First-principles data

With r2SCAN, we obtain for Sc₅TaC₄ in C2/m a Sc 3d projected DOS at the Fermi level (states/eV per Sc atom) of 0.41, a Ta 5d projected DOS at the Fermi level (states/eV per Ta atom) of 0.26 and a C 2p projected DOS at the Fermi level (states/eV per C atom) of 0.085.